DFT results

Crystal; Symmetry; Theory; Remark; Result
CsSbS2; P21/c; RPBE; -; unit-cell volume (Z = 4) 746.4 Å³
BaCaMo₂O₈; I4̄; PET-OMAD-S (machine-learned potential); -; "unit-cell volume 350.9 Å³; number of atoms in the cell 24; volume per atom 14.62 Å³"
Zr₃MoC₄; Pm3̄m; DFT (r2SCAN); -; "unit-cell volume 98.16 Å³; number of atoms in the cell 8"
RuPt₄NiAl₄; Amm2; HSE12s; doubtful; unit-cell volume (Z = 2) 292.8 Å³
Mg2Cd2PdPtCu6; R3m; DFT (r2SCAN); -; "unit-cell volume (hexagonal axes) 536.4 Å³; number of formula units Z 3"
Ge₂BiSbTe₅; R3m; rVV10; -; "unit-cell volume (hexagonal axes) 887.9 Å³; number of formula units Z 3"
Zr₂VRu₃Si₃; Amm2; PET-OMat-S (machine-learned potential); -; unit-cell volume (18 atoms) 274.9 Å³
Rb2Zn3(SeO3)4; P21/c; vdW-DF2; -; unit-cell volume (84 atoms) 1548 Å³